{"compound": "PdCu3O4", "space_group": "Cmmm, #65", "system": "temperature: 300", "method": "Boltzmann equation in r²SCAN+U", "remark": "without scattering by spins", "mean lattice thermal conductivity in r2SCAN+U at 300 K [W/(m K)]": 56.3, "lattice thermal conductivity in its worst direction at 300 K by the Boltzmann equation in r2SCAN+U [W/(m K)]": 42.00, "ratio of the best direction's lattice thermal conductivity to the worst's at 300 K by the Boltzmann equation in r2SCAN+U": 1.75}